Computed values

MgTi2O4 (Cmcm, orthorhombic) by PBEsol -> formation energy -2.92 eV per atom
CoRu2S6 (P21/c, monoclinic) by r2SCAN+rVV10 -> formation energy -0.64 eV per atom
Y4BSe2S (I-4m2, tetragonal) by r²SCAN -> formation energy -1.72 eV per atom
ordered CdSn0.5Ge0.5P1.5As0.5 (P1, triclinic) by PET-OMat-S+D3(BJ) (machine-learned potential) -> formation energy -0.06 eV per atom
Li3InAl2S6 (I-4, tetragonal) by r²SCAN -> formation energy -1.38 eV per atom
Tl2CeP2S7 (P21/c) by rVV10 -> formation energy -0.78 eV per atom
NaGaP2Se3S3 (P1, triclinic) by rVV10 -> formation energy -0.48 eV per atom
Fe0.75Au0.25 (Im-3m, cubic), randomly substituted solid solution by r²SCAN -> formation energy 0.09 eV per atom
MgAu2(SO4)4 (Fdd2, orthorhombic) by r²SCAN -> formation energy -1.28 eV per atom
Ca2Ga2Se2S3 (P-3m1) by HSE06+D3 -> formation energy -1.49 eV per atom
Nb6Cu7 (R-3m, rhombohedral) by r²SCAN -> formation energy 0.02 eV per atom
CoC2N2S2 (C2/m) by HSE06 (remark: doubtful: it includes the strain energy of another functional's geometry) -> formation energy 0.03 eV per atom [lab value: formation enthalpy = 24.2 kcal/mol (298 K, thiocyanate)]